| Crystal | Space group | Functional | Result |
|---|---|---|---|
| CdSnAsP | Cc, No. 9 | PBEsol | conventional cell volume 423.2 Å³; number of formula units Z 4 |
| Sc₃BN₄ | I4/mmm, No. 139 | PBE | conventional cell volume (Z = 2) 170.3 Å³ |